Computed values

[derived from HSE06 and from an estimate of the branch point (r2SCAN+rVV10)] Ca4N2S (Pnma): shifted height of the branch point above the valence-band top = 1.571 eV